DFT results

| formula | space group | system | functional | energy of cleavage [J/m^2] |
|---|---|---|---|---|
| ordered InSe0.5S0.5 | R3m, No. 160 | two-dimensional structure, 3 monolayers | PBE+D3(BJ) | 0.3 |
| TiSn2S6 | C2/m, No. 12 | two-dimensional structure, 2 monolayers | PBE+D3(BJ) | 0.4 |
| In2NCl | Pmn21, No. 31 | two-dimensional structure, 2 monolayers | LDA | 0.4 |
| Sb2Se3 | Pnma | sheet, 3 layers | PBE+D3(BJ) | 0.6 |
| 3R-TaS2 | R3m, No. 160 | two-dimensional structure, 1L | PBE+rVV10L | 0.3 |
| AsP | C2, No. 5 | two-dimensional structure, 3 monolayers | PBE+D3(BJ) | 0.7 |
| SnBiSbTe4 | R3m, No. 160 | two-dimensional structure, 1L | rev-vdW-DF2 | 0.3 |
| In3Se2S | Cm, No. 8 | two-dimensional structure, 2 monolayers | PBE+D3(BJ) | 0.3 |
| Bi2SSeTe | R3m | sheet, 1 layer | PET-OMAD-S+D3(BJ) (machine-learned potential) | 0.6 |
| ordered GaSe0.5S0.5 | R3m, No. 160 | two-dimensional structure, 1L | PBE+D3(BJ) | 0.3 |
| TiS2 | P-3m1 | sheet, 4 layers | PBE+D3(BJ) | 0.6 |
| ordered HfS0.5Se1.5 | Pm, No. 6 | two-dimensional structure, 3 monolayers | MACE-MPA-0+D3(BJ) (machine-learned potential) | 0.5 |
| Bi2Te3 | R-3m, No. 166 | two-dimensional structure, 2 monolayers | PBE+D3(BJ) | 0.5 |
| BiSbSeTe2 | R3m, No. 160 | two-dimensional structure, 2 monolayers | optB88-vdW | 0.4 |
| CrSBr | Pmmn | sheet, 2 layers | rVV10 | 0.3 |
| MoReS4 | C2/m, No. 12 | two-dimensional structure, 2 monolayers | r2SCAN+D3(BJ) | 0.5 |